Computed values

| formula | symmetry | system | theory | remark | result |
|---|---|---|---|---|---|
| Sn₈Au₆Ba | R3̄ | - | r2SCAN meta-GGA | - | density of states at the Fermi level with spin-orbit coupling 0.47 per eV per atom |
| a-La₂₀Al₂₀O₆₀ | - | Zn incorporated on the Al site (Zn_Al), avg. over sites | HSE06 hybrid DFT | this method failed its lab check; a learned potential made the glass | trap level Et − Ev (0/−) 0.99 eV; trap depth Ec − Et (0/−) 4.28 eV |
| Bi₂Ca₄S | I4/mmm | - | r2SCAN+rVV10 | - | modulus of rigidity 26.4 GPa; elastic modulus 65.2 GPa; negative ratio of transverse to axial strain 0.24; mass density 4.60 g/cc; B 41.3 GPa; Ranganathan–Ostoja-Starzewski anisotropy index 0.93 |
| Ir₅ScP | P4/mmm | - | r2SCAN meta-GGA | - | density of states at the Fermi level 0.68 per eV per atom |
| SnZn₂Zr₂ | Cmmm | - | vdW-DF3-opt1 | - | enthalpy of formation -0.4 eV atom⁻¹ |
| AgCd2GaSe2S2 | Cm | - | r2SCAN+rVV10 | - | Pugh ratio (K/G) 3.44; longitudinal speed of sound 3.71 km s⁻¹; vt 1.70 km s⁻¹; average speed of sound 1.91 km s⁻¹; θD 196 K; minimal lattice thermal conductivity (k_min) 0.47 W/m-K |
| NiHoO₃ perovskite | Pnma | - | r2SCAN meta-GGA | - | energy above hull (E_hull) 0.0 meV/atom; mass density 8.71 g/cc; net magnetisation without the 4f contribution 1 μB per formula unit |
| Pd₄LaSi₂ | P4₂/mnm | - | r2SCAN meta-GGA | - | enthalpy of formation -0.8 eV atom⁻¹ |
| GaCu | C2/m | - | r2SCAN meta-GGA | - | Cu 3d PDOS at EF (states/eV/Cu atom) 0.084; Ga 4s PDOS at EF (states/eV/Ga atom) 0.099; Ga 4p PDOS at EF (states/eV/Ga atom) 0.23 |
| PuK₃Rb₂O₆ | C2/m | - | r2SCAN+U | - | average volume per atom 19 A^3/atom |
| LiCuV2O6 | P-1 | - | r2SCAN+U | - | calculated direct band gap 0.78 eV |
| chromite (Cr₂FeO₄) | - | - | r2SCAN0 | - | spin contribution to the Fe magnetic moment 3.37 Bohr magnetons; spin contribution to the Cr magnetic moment 2.48 Bohr magnetons |